DFT results

triclinic C₈H₆ClN₃O (No. 2); r2SCAN+rVV10; stiffness coefficient c45: -1.5 GPa; stiffness coefficient c46: 1.3 GPa; stiffness coefficient c56: -2.0 GPa
titanite-type NaFe(AsO₄)F; r2SCAN+U; stiffness coefficient c44: 29.3 GPa; stiffness coefficient c55: 63.6 GPa; stiffness coefficient c66: 47.0 GPa; stiffness coefficient c15: 25.3 GPa; stiffness coefficient c25: 3.8 GPa; stiffness coefficient c35: -3.4 GPa
AgCuIn2Se4 (I-42m); r2SCAN+rVV10; stiffness coefficient c11: 74.3 GPa; stiffness coefficient c12: 54.8 GPa; stiffness coefficient c13: 52.5 GPa; stiffness coefficient c33: 72.0 GPa; stiffness coefficient c44: 24.7 GPa; stiffness coefficient c66: 26.1 GPa
full-Heusler Ru₂NbGa; r2SCAN meta-GGA; stiffness coefficient c11: 413 GPa; stiffness coefficient c12: 171 GPa; stiffness coefficient c44: 126 GPa
Gd(IO3)3 (P21/c); r2SCAN meta-GGA; stiffness coefficient c44: 18.9 GPa; stiffness coefficient c55: 16.2 GPa; stiffness coefficient c66: 20.6 GPa; stiffness coefficient c15: 1.7 GPa; stiffness coefficient c25: -8.3 GPa; stiffness coefficient c35: -4.7 GPa
Yb3Cu6Sn5 (Immm); r2SCAN meta-GGA; stiffness coefficient c44: 47.1 GPa; stiffness coefficient c55: 52.9 GPa; stiffness coefficient c66: 43.5 GPa
monoclinic TlV₅S₈ (No. 8); r2SCAN and PBEsol+U; stiffness coefficient c11: 115 GPa; stiffness coefficient c12: 34.9 GPa; stiffness coefficient c13: 39.5 GPa; stiffness coefficient c22: 145 GPa; stiffness coefficient c23: 41.0 GPa; stiffness coefficient c33: 115 GPa
ZnPt(CN)6 (Fm-3m); r2SCAN meta-GGA; stiffness coefficient c11: 103 GPa; stiffness coefficient c12: 35.8 GPa; stiffness coefficient c44: 5.8 GPa